[DFT-PBEsol] hexagonal InWN2 (P6_3/mmc, no. 194): cell volume V (8 atoms) = 97.94 Å³
[DFT-PBEsol] monoclinic InAlO3 (Cm, no. 8): volume of the conventional unit cell (Z = 4) = 222.0 Å³
[PET-OMat-S (machine-learned potential)] monoclinic CdC2N2Se2 (C2/c, no. 15): volume of the unit cell = 675.3 Å³, number of formula units Z = 4
[PET-OMAD-S (machine-learned potential)] tetragonal SrAg2Si2 (I4/mmm, no. 139): cell volume = 195.3 Å³, number of atoms in the cell = 10
[DFT-r2SCAN] trigonal Pb3Nb6Si4O26 (P31m, no. 157): cell volume = 539.8 Å³, number of formula units Z = 1
[DFT (LDA)] zincblende ZnSe (F-43m, no. 216): cell volume V (Z = 4) = 173.1 Å³
[r2SCAN+rVV10] ilmenite-type ZnGeO3 (R-3): volume of the conventional unit cell (hexagonal axes) = 293.4 Å³, number of atoms in the cell = 30, volume per atom = 9.779 Å³
[DFT-PBE] Mn4CP2 (P-62m): unit cell volume = 228.5 Å³, number of formula units Z = 3